Simulation summary

r2SCAN+rVV10 with HSE06 band edges run on KDyS2 in R-3m, S vacancy (remark: further charges may be stable) finished: number of unpaired electrons (q = +2) = 0.00, number of unpaired electrons (q = +1) = 1, number of unpaired electrons (q = 0) = 0.00
r2SCAN with HSE06 band edges run on CaPdP2O7 in Imma, fluorine on the oxygen site, site 8h at 0 0.06 0.7 finished: number of unpaired electrons (q = +1) = 0.00, number of unpaired electrons (q = 0) = 1
r2SCAN with HSE06 band edges run on Li3NbO4 in P2/c, Li vacancy, site 2f at 0.5 0.87 0.25 (remark: further charges may be stable) finished: number of unpaired electrons (q = +1) = 0.00, number of unpaired electrons (q = 0) = 1, number of unpaired electrons (q = -1) = 0.00
r2SCAN with HSE06 band edges run on sinoite (Si2ON2), gold interstitial finished: number of unpaired electrons (q = +2) = 1, number of unpaired electrons (q = +1) = 0.00, number of unpaired electrons (q = 0) = 1, number of unpaired electrons (q = -1) = 0.00